Simulation summary

HSE06+SOC predicts that ordered Sb2Te1.5Se1.5 [Cm] has a Seebeck coefficient α (undoped, direction of maximum σ, T = 300 K) of -16 μV K⁻¹, a Seebeck coefficient α (undoped, direction of maximum σ, T = 600 K) of -4 μV K⁻¹, a Seebeck coefficient α (undoped, direction of maximum σ, T = 900 K) of 1 μV K⁻¹, a thermopower S at room temperature (undoped, direction of second-highest electrical conductivity) of -35 μV K⁻¹, a thermopower S at 600 K (undoped, direction of second-highest electrical conductivity) of -23 μV K⁻¹ and a thermopower S at 900 K (undoped, direction of second-highest electrical conductivity) of -10 μV K⁻¹.